First-principles data

tetragonal TiRh (-2% (001) biaxial strain) was studied in r²SCAN+rVV10, where its DOS near EF (about ±0.2 eV) equals 1.086 states/eV per atom, its ⟨vF⟩ equals 3.985 10⁵ m/s and its average in-plane normal stress (+ tensile, − compressive) equals -6.193 GPa. Within DFT-LDA, the (100) surface of BaPtAuBi2 (space group P21/m) (10.0 Å film) is found to have a DOS near EF (about ±0.2 eV) of 0.434 states/eV per atom. AlGeTe₃ (space group No. 36) was studied in vdW-DF2, where its DOS near EF (about ±0.2 eV) equals 0.505 states/eV per atom. A (10-10) film of Zr6Ga2Al (about 13 Å thick (on the ordered crystal's own axes)) was studied in N12, where its DOS near EF (about ±0.2 eV) equals 1.466 states/eV per atom. V7Pt (space group I4/mmm) was studied in r²SCAN+SOC, where its DOS near EF (about ±0.2 eV) equals 0.702 states/eV per atom. Ag2Al (space group C2/c) was studied in BEEF-vdW, where its DOS near EF (about ±0.2 eV) equals 0.308 states/eV per atom. Within r²SCAN+SOC, Au₂PdSn₄ (space group No. 166) is found to have a DOS near EF (about ±0.2 eV) of 0.409 states/eV per atom. Within HSE12, the (100) surface of Sc4IrBi2 (space group I4/mcm) (11.0 Å film) is found to have a DOS near EF (about ±0.2 eV) of 0.307 states/eV per atom.